DFT results

[BEEF-vdW] PdCoY2C (space group P4/mmm): volume of the unit cell (Z = 1) = 89.69 Å³
[r2SCAN] TiCoCuIn (space group F-43m): unit-cell volume (16 atoms) = 227.5 Å³
[TPSS] GaMo2C (space group P-6m2): conventional cell volume = 52.19 Å³, number of atoms in the cell = 4
[r2SCAN] Ni2CaGe2 (space group P-3m1): unit cell volume = 91.40 Å³, number of atoms in the cell = 5
[r2SCAN] Zr2CaC2O (space group P4/nmm): unit cell volume = 159.8 Å³, number of atoms in the cell = 12
[MACE-MPA-0 (machine-learned potential)] Ga8ZnNi6 (space group R-3): unit cell volume (hexagonal axes, Z = 3) = 639.5 Å³, volume per atom = 14.21 Å³
[r2SCAN] tetragonal sodium thiophosphate (space group P-42_1c): unit cell volume (Z = 2) = 338.7 Å³, volume per atom = 21.17 Å³
[HSE06] WCr5 (space group P-1): volume of the conventional unit cell (Z = 1) = 72.02 Å³
[r2SCAN] niobium-tin (space group P4_2/n): unit cell volume = 624.3 Å³, number of atoms in the cell = 32
[Stillinger-Weber (force field)] HgZn4Te5 (space group R3m): cell volume (hexagonal axes) = 881.2 Å³, number of formula units Z = 3
[MACE-MPA-0 (machine-learned potential)] ZrHf3O8 (space group I-42m): volume of the conventional unit cell = 273.7 Å³, number of atoms in the cell = 24
[SG4] AuPt (space group R-3m): unit cell volume (hexagonal axes) = 95.17 Å³, number of atoms in the cell = 6